Simulation summary

compound; symmetry; theory; result
plutonium ditelluride (PuTe2); P4/nmm; r2SCAN+rVV10; band centre from the Fermi level (filled shells, Te 5p) -3.14 eV
ordered Zr0.75Ti0.25O2; I-42m; r²SCAN; "nearest neighbours (Ti–O) 1.85 Å; nearest neighbours (Zr–O) 2.05 Å"